Within G0W0@r²SCAN, CaCrTeO6 (P-31c, trigonal) (start: r²SCAN) is found to have a G0W0 quasiparticle band gap (r2SCAN starting point) of 2.21 eV, a minimum spin-conserving direct band gap (r2SCAN+G0W0) of 2.28 eV, an exchange splitting of the conduction band minimum from G0W0 on top of r2SCAN of 0.00 eV and a VBM spin splitting from G0W0 with an r2SCAN starting point of 0.00 eV.